Simulation summary

monoclinic Bi2In4S9 (001)/cubic Cu3VSe4 (110)
functional: r2SCAN+rVV10 with HSE06 band edges
valence band offset (Bi2In4S9 relative to Cu3VSe4): -1.16 eV
conduction band offset (Bi2In4S9 relative to Cu3VSe4): -0.549 eV

tetragonal CaGeN2 (001)/cubic SrMnO3 (100)
functional: r2SCAN+rVV10 with HSE06 band edges
valence band offset (CaGeN2 relative to SrMnO3): 1.45 eV
conduction band offset (CaGeN2 relative to SrMnO3): 3.51 eV

orthorhombic Si2N2O (100)/tetragonal KInTe2 (211)
functional: r2SCAN+rVV10 with HSE06 band edges
valence band offset (Si2N2O relative to KInTe2): -2.51 eV
conduction band offset (Si2N2O relative to KInTe2): 2.53 eV

I-42d CuAlS2(101) on Fm-3m Ba2MgWO6(110)
functional: r2SCAN+rVV10 with HSE06 band edges
valence band offset (CuAlS2 relative to Ba2MgWO6): 2.54 eV
conduction band offset (CuAlS2 relative to Ba2MgWO6): 1.39 eV

TiO2 (101) [I41/amd]/orthorhombic Zn2PN3 (100)
functional: r2SCAN+rVV10 with HSE06 band edges
valence band offset (TiO2 relative to Zn2PN3): -2.13 eV
conduction band offset (TiO2 relative to Zn2PN3): -2.75 eV

tetragonal SnO (001)/tetragonal Ba2ZrO4 (001)
functional: r2SCAN+rVV10 with HSE06 band edges
valence band offset (SnO relative to Ba2ZrO4): 0.745 eV
conduction band offset (SnO relative to Ba2ZrO4): -3.62 eV

cubic GaP (100)/tetragonal Ga2AsP (001) [zincblende (100)], lattice match 4
functional: r2SCAN+rVV10 with dielectric-dependent hybrid r2SCAN band edges
remark: not checked against measurements
valence band offset (GaP relative to Ga2AsP): -0.32 eV
conduction band offset (GaP relative to Ga2AsP): 0.14 eV

tetragonal ZrO2 (101)/hexagonal GaS (0001)
functional: r2SCAN+rVV10 with HSE06 band edges
valence band offset (ZrO2 relative to GaS): -1.60 eV
conduction band offset (ZrO2 relative to GaS): 1.81 eV

hexagonal YInO3 (10-10)/monoclinic Lu2SiO5 (10-1)
functional: r2SCAN+rVV10 with HSE06 band edges
valence band offset (YInO3 relative to Lu2SiO5): 0.24 eV
conduction band offset (YInO3 relative to Lu2SiO5): -2.70 eV

orthorhombic CaB2O4 (101)/rhombohedral TeO3 (11-20)
functional: r2SCAN+rVV10 with HSE06 band edges
valence band offset (CaB2O4 relative to TeO3): 1.99 eV
conduction band offset (CaB2O4 relative to TeO3): 6.06 eV

F-43m GaSb(110) on P-1 Mg2V2O7(001)
functional: r2SCAN+rVV10 with HSE06 band edges
valence band offset (GaSb relative to Mg2V2O7): 3.68 eV
conduction band offset (GaSb relative to Mg2V2O7): 0.07 eV

rhombohedral RbHoS2 (0001)/cubic MgO (100)
functional: r2SCAN+rVV10 with HSE06 band edges
remark: 4f levels left out
valence band offset (RbHoS2 relative to MgO): 3.94 eV
conduction band offset (RbHoS2 relative to MgO): 0.405 eV

Fm-3m ZrO2(111) on R-3m KPrTe2(0001)
functional: r2SCAN+rVV10 with HSE06 band edges
remark: 4f levels left out
valence band offset (ZrO2 relative to KPrTe2): -4.80 eV
conduction band offset (ZrO2 relative to KPrTe2): -1.40 eV

hexagonal BN (0001)/tetragonal MnO2 (101)
functional: r2SCAN+rVV10 with HSE06 band edges
valence band offset (BN relative to MnO2): 0.544 eV
conduction band offset (BN relative to MnO2): 4.29 eV

orthorhombic CaZrO3 (100)/cubic BP (110)
functional: r2SCAN+rVV10 with HSE06 band edges
valence band offset (CaZrO3 relative to BP): -3.47 eV
conduction band offset (CaZrO3 relative to BP): 0.212 eV

P213 FeSi(100) on P-3m1 Er2O2Se(0001)
functional: r2SCAN+rVV10 with HSE06 band edges
remark: 4f levels left out
valence band offset (FeSi relative to Er2O2Se): 0.62 eV
conduction band offset (FeSi relative to Er2O2Se): -0.90 eV

F-43m ZnSe(110) on Amm2 BaTiO3(010)
functional: r2SCAN+rVV10 with HSE06 band edges
valence band offset (ZnSe relative to BaTiO3): 2.65 eV
conduction band offset (ZnSe relative to BaTiO3): 1.48 eV

I-42d CaGeN2(110) on P212121 GeF2(100)
functional: r2SCAN+rVV10 with HSE06 band edges
valence band offset (CaGeN2 relative to GeF2): 1.75 eV
conduction band offset (CaGeN2 relative to GeF2): 0.62 eV

I41/amd Mg2NF(001) on Cmc21 BaMgF4(010)
functional: r2SCAN+rVV10 with HSE06 band edges
valence band offset (Mg2NF relative to BaMgF4): 5.34 eV
conduction band offset (Mg2NF relative to BaMgF4): -0.45 eV

cubic RbF (100)/cubic ZnTe (110), lattice match 2
functional: r2SCAN+rVV10 with HSE06 band edges
valence band offset (RbF relative to ZnTe): -3.13 eV
conduction band offset (RbF relative to ZnTe): 2.57 eV

P-4m2 InGaSb2(100) [zincblende (110)] on P-43m Cu3NbSe4(110)
functional: r2SCAN+rVV10 with HSE06 band edges
valence band offset (InGaSb2 relative to Cu3NbSe4): 0.991 eV
conduction band offset (InGaSb2 relative to Cu3NbSe4): -1.05 eV

monoclinic Ga2O3 (100)/cubic Si (100)
functional: r2SCAN+rVV10
remark: this method missed its lab check
valence band offset (Ga2O3 relative to Si): -2.44 eV
conduction band offset (Ga2O3 relative to Si): -0.19 eV
expt.: the interface of Si with Ga2O3 (amorphous): valence band offset = 3.5 eV (Si's edge is the higher, amorphous Ga2O3, by PLD, XPS Kraut method), conduction band offset = 0.2 eV (Ga2O3's edge is the higher, amorphous Ga2O3, by PLD, XPS Kraut method)

tetragonal GdVO4 (100)/tetragonal YVO4 (100)
functional: r2SCAN+rVV10 with HSE06 band edges
remark: 4f levels left out
valence band offset (GdVO4 relative to YVO4): -0.06 eV
conduction band offset (GdVO4 relative to YVO4): -0.05 eV

monoclinic Ba3As14 (010)/tetragonal SnO2 (110)
functional: r2SCAN+rVV10 with HSE06 band edges
valence band offset (Ba3As14 relative to SnO2): 2.33 eV
conduction band offset (Ba3As14 relative to SnO2): 1.23 eV

R-3m RbLuSe2(10-14) on P42/mnm TiO2(100)
functional: r2SCAN+rVV10 with HSE06 band edges
valence band offset (RbLuSe2 relative to TiO2): 2.67 eV
conduction band offset (RbLuSe2 relative to TiO2): 1.95 eV

tetragonal SrAu2O4 (110)/tetragonal CuInS2 (110)
functional: r2SCAN+rVV10 with HSE06 band edges
valence band offset (SrAu2O4 relative to CuInS2): -0.751 eV
conduction band offset (SrAu2O4 relative to CuInS2): 1.19 eV